Calculated properties

formula & space group & theory & result \\
\hline
intermetallic Mg₅Rh₄Bi & P4/mmm & r2SCAN & principal component of the electric field gradient at the bismuth site -8.86 ×10²¹ V/m²; ηQ(Bi) 0.00; Bi NQCC (absolute value) 90.4 MHz; max. NQR freq. (Bi) 15.1 MHz \\
Ca₂AuZn₂P₃ (calcium gold zinc phosphide) & P6₃/mmc & r2SCAN & principal component of the electric field gradient at the calcium site -0.14 ×10²¹ V/m²; ηQ(Ca) 0.00; Ca NQCC (absolute value) 0.139 MHz; max. NQR freq. (Ca) 0.030 MHz; principal component of the electric field gradient at the zinc site -0.40 ×10²¹ V/m²; ηQ(Zn) 0.00 \\
PuSb4O12 & Im-3 & r2SCAN+U & principal component of the electric field gradient at the plutonium site 0.00 ×10²¹ V/m²; principal component of the electric field gradient at the antimony site -5.46 ×10²¹ V/m²; ηQ(Sb) 0.00; Sb NQCC (absolute value) 71.7 MHz; max. NQR freq. (Sb) 21.5 MHz; principal component of the electric field gradient at the oxygen site 11.8 ×10²¹ V/m² \\
ZrPd9Cu2 & P4/mmm & r2SCAN & principal component of the electric field gradient at the zirconium site -1.31 ×10²¹ V/m²; ηQ(Zr) 0.00; Zr NQCC (absolute value) 5.56 MHz; max. NQR freq. (Zr) 1.67 MHz; principal component of the electric field gradient at the copper site 0.01 ×10²¹ V/m² \\
Fe2Rh5Al & Pbam & r2SCAN & principal component of the electric field gradient at the iron site -1.87 ×10²¹ V/m²; ηQ(Fe) 0.44; principal component of the electric field gradient at the aluminum site 1.08 ×10²¹ V/m²; ηQ(Al) 0.18; Al NQCC (absolute value) 3.84 MHz; max. NQR freq. (Al) 1.14 MHz \\
intermetallic VFe₂Ir₅ & Fmm2 & r2SCAN & principal component of the electric field gradient at the vanadium site -2.21 ×10²¹ V/m²; ηQ(V) 0.90; V NQCC (absolute value) 2.78 MHz; max. NQR freq. (V) 0.544 MHz; principal component of the electric field gradient at the iron site 3.18 ×10²¹ V/m²; ηQ(Fe) 0.40 \\
Gd₂SCl₄ & C2/c & r2SCAN & principal component of the electric field gradient at the gadolinium site 10.2 ×10²¹ V/m²; ηQ(Gd) 0.82; Gd NQCC (absolute value) 314 MHz; max. NQR freq. (Gd) 173 MHz; principal component of the electric field gradient at the sulfur site 1.74 ×10²¹ V/m²; ηQ(S) 0.24 \\
Sc2ZrAl & I4/mmm & r2SCAN & principal component of the electric field gradient at the scandium site -1.76 ×10²¹ V/m²; ηQ(Sc) 0.00; Sc NQCC (absolute value) 9.39 MHz; max. NQR freq. (Sc) 2.01 MHz; principal component of the electric field gradient at the zirconium site -0.46 ×10²¹ V/m²; ηQ(Zr) 0.00 \\
Nb₃SiTe₆ & Pnma & r2SCAN+rVV10 & principal component of the electric field gradient at the silicon site -6.81 ×10²¹ V/m²; ηQ(Si) 0.58 \\
Zr6C3ON2 & C2/m & r2SCAN & principal component of the electric field gradient at the oxygen site -0.67 ×10²¹ V/m²; ηQ(O) 0.28; O NQCC (absolute value) 0.415 MHz; max. NQR freq. (O) 0.123 MHz; principal component of the electric field gradient at the nitrogen site -0.55 ×10²¹ V/m²; ηQ(N) 0.53 \\
intermetallic Sc₂Ag₂In & P4/mbm & r2SCAN & principal component of the electric field gradient at the indium site 9.84 ×10²¹ V/m²; ηQ(In) 0.00; In NQCC (absolute value) 184 MHz; max. NQR freq. (In) 30.6 MHz \\
intermetallic Nb₂CrPt₉ & P4/mmm & r2SCAN & principal component of the electric field gradient at the niobium site -0.19 ×10²¹ V/m²; ηQ(Nb) 0.00; Nb NQCC (absolute value) 1.44 MHz; max. NQR freq. (Nb) 0.240 MHz; principal component of the electric field gradient at the chromium site -2.14 ×10²¹ V/m²; ηQ(Cr) 0.00 \\
intermetallic La₃Ag₂In₇ & R-3m & r2SCAN & principal component of the electric field gradient at the silver site -2.24 ×10²¹ V/m²; ηQ(Ag) 0.00 \\
CdHf2TeO8 & Cmmm & r2SCAN & principal component of the electric field gradient at the tellurium site 6.33 ×10²¹ V/m²; ηQ(Te) 0.43 \\
NaInNpS₄ (sodium indium neptunium sulfide) & Imma & r2SCAN+rVV10 & principal component of the electric field gradient at the sodium site -0.45 ×10²¹ V/m²; ηQ(Na) 0.05; Na NQCC (absolute value) 1.13 MHz; max. NQR freq. (Na) 0.568 MHz; principal component of the electric field gradient at the indium site 6.32 ×10²¹ V/m²; ηQ(In) 0.43 \\
intermetallic La₄Ni₃Ag & Pmm2 & r2SCAN & principal component of the electric field gradient at the silver site 9.17 ×10²¹ V/m²; ηQ(Ag) 0.75 \\
KLi₂YI₆ (potassium lithium yttrium iodide) & R3 & r2SCAN+rVV10 & principal component of the electric field gradient at the potassium site 0.47 ×10²¹ V/m²; ηQ(K) 0.00; K NQCC (absolute value) 0.690 MHz; max. NQR freq. (K) 0.345 MHz; principal component of the electric field gradient at the yttrium site 0.32 ×10²¹ V/m²; ηQ(Y) 0.00 \\
ScNi₂Sb (scandium nickel antimonide) & P6₃/mmc & r2SCAN & principal component of the electric field gradient at the scandium site -0.90 ×10²¹ V/m²; ηQ(Sc) 0.00; Sc NQCC (absolute value) 4.77 MHz; max. NQR freq. (Sc) 1.02 MHz; principal component of the electric field gradient at the nickel site -3.24 ×10²¹ V/m²; ηQ(Ni) 0.00 \\
AgBiS2 & R-3m & r2SCAN & principal component of the electric field gradient at the silver site 0.96 ×10²¹ V/m²; ηQ(Ag) 0.00; principal component of the electric field gradient at the bismuth site 3.08 ×10²¹ V/m²; ηQ(Bi) 0.00; Bi NQCC (absolute value) 31.4 MHz; max. NQR freq. (Bi) 5.24 MHz \\
intermetallic TiTaIrPt & I-4m2 & r2SCAN & principal component of the electric field gradient at the titanium site 1.40 ×10²¹ V/m²; ηQ(Ti) 0.01; Ti NQCC (absolute value) 8.36 MHz; max. NQR freq. (Ti) 1.79 MHz \\
CuLa₂CsTeSe₃ & Cmcm & r2SCAN+rVV10 & principal component of the electric field gradient at the tellurium site -2.79 ×10²¹ V/m²; ηQ(Te) 0.36 \\
CaCu₆As₄ (calcium copper arsenide) & I4/mmm & r2SCAN & principal component of the electric field gradient at the calcium site -0.02 ×10²¹ V/m² \\
rhombohedral ZrCoF₆ & R-3 & r2SCAN+U & principal component of the electric field gradient at the cobalt site 9.21 ×10²¹ V/m²; ηQ(Co) 0.00; Co NQCC (absolute value) 93.5 MHz; max. NQR freq. (Co) 20.0 MHz; principal component of the electric field gradient at the zirconium site -0.26 ×10²¹ V/m²; ηQ(Zr) 0.03 \\
Fe2VAl & P4/mmm & r2SCAN & principal component of the electric field gradient at the aluminum site -0.94 ×10²¹ V/m²; ηQ(Al) 0.00; Al NQCC (absolute value) 3.33 MHz; max. NQR freq. (Al) 0.999 MHz \\